Cu₂TeBr₈ (space group C2/m, #12) by r2SCAN+rVV10 => monolayer electron affinity 5.92 eV, out-of-plane distance between a layer's outermost nuclei 3.77 Å, basal spacing of the crystal 5.09 Å, distance of closest approach between atoms of different layers 3.75 Å
Mg₂CdSe₃ (space group Cc, #9) by the study of doping limits (r2SCAN+rVV10, against HSE06's band edges) => E_C − E_F at the n-type doping limit -0.30 eV, p-type doping limit above the VBM 0.25 eV